First-principles data

PtNi2, (010) film, about 11 Å thick | HISS (remark: doubtful: the cells may be in different spin or electronic states, so their differences needn't come from the stated change) | magnetization M: 0.8 μB per atom
orthorhombic RhTe4Zr (space group Pmn2_1) | r2SCAN+rVV10 | magnetization M: 0.0 μB per atom
triclinic C21H15BrN2S (space group P-1) | r2SCAN+rVV10 | electric field gradient (EFG) Vzz at sulfur nuclei: 15.9 ×10²¹ V/m² | η of the EFG at S: 0.62 | S quadrupolar coupling constant CQ (absolute value): 26.7 MHz | highest nuclear quadrupole resonance frequency of sulfur: 14.2 MHz | electric field gradient (EFG) Vzz at bromine nuclei: 80.5 ×10²¹ V/m² | η of the EFG at Br: 0.02
orthorhombic S4Sc6Zn (space group Cmcm) | DFT-r2SCAN | ΔHf: -1.6 eV atom⁻¹
amorphous Si77H23 at 2.113 g/cm³ | r2SCAN+rVV10 (remark: a learned potential made the glass) | harmonic cV at 100 K: 0.310 J/(g K) | harmonic cV at 150 K: 0.483 J/(g K) | harmonic cV at 200 K: 0.623 J/(g K) | harmonic cV at 250 K: 0.727 J/(g K) | harmonic cV at room temperature: 0.801 J/(g K) | harmonic cV at 400 K: 0.896 J/(g K)
tetragonal CaTe2 (space group I4/mcm) | HSE06 + SOC | Seebeck coefficient S of the undoped material at 600 K: -19 uV/K | Seebeck coefficient S of the undoped material at 900 K: -32 uV/K
InGa2AlAs4 (space group Amm2) | HISS | highest Gamma-point phonon wavenumber of the calculated cell: 366.5 cm^-1 | excess enthalpy over a mechanical mixture of Amm2 In3AlAs4 and Amm2 Ga3AlAs4: 17.78 meV/atom
GaB26As27 (space group I-4m2) | DFT-HSE06 | calculated minimum direct band gap: 1.14 eV | calculated Eg^SOC: 1.10 eV
trigonal CNV2 (space group P3m1) | PET-MAD-S 1.6 (machine-learned potential) | single-crystal elastic constant C44: 171.8 GPa | Voigt-Reuss-Hill Poisson ratio ν_VRH: 0.274 | longitudinal wave speed cL in a polycrystal: 8.650 km s⁻¹ | polycrystalline transverse sound velocity: 4.829 km s⁻¹ | Debye temperature from elastic constants: 775.8 K
monoclinic AsCd2FO4 (space group C2/c) | DFT-r2SCAN | shear modulus μ: 31.2 GPa | Young's modulus (Y): 84.2 GPa | Poisson's coefficient ν: 0.35 | mass per unit volume: 5.59 g/cm^3 | modulus of hydrostatic compression: 93.4 GPa | A^U: 0.40
triclinic F2NaO2 (space group P-1) | r2SCAN+rVV10 | density of states effective mass of holes: 11 mₑ | effective density of states in the valence band at room temperature: 9e+20 cm⁻³ | splitting between the top valence band and the next same-spin band: 0.03 eV
Mg4Zn2In (space group R-3m) | DFT-r2SCAN | wavelength at the reflectance minimum: 460 nm | reflectance at the dip minimum: 78 %